crystal, space group, method, result, experimental value
Fr₂PbPoSe, "P2₁/m, no. 11", r2SCAN+rVV10, convex hull distance ΔE_hull 10 meV atom⁻¹; mass per unit volume 6.14 g/cm³; formation energy E_f calculated with spin–orbit coupling (SOC) -0.868 eV per atom, -
Sr₂FeAmO₆, "Fm3̄m, no. 225", r2SCAN+U, convex hull distance ΔE_hull 29 meV atom⁻¹; mass per unit volume 6.96 g/cm³; formation energy E_f calculated with spin–orbit coupling (SOC) -2.775 eV per atom, -
β-NaTiP₂O₇, -, r2SCAN+U, convex hull distance ΔE_hull 0.0 meV atom⁻¹; mass per unit volume 3.05 g/cm³, -
ZnV2O6, Amm2, r2SCAN, convex hull distance ΔE_hull 82 meV atom⁻¹; atomization energy per atom 5.35 eV per atom; mass per unit volume 3.28 g/cm³, "ZnV2O6 (C2): density = 4.38 g/cm³ (single crystal, X-ray density)"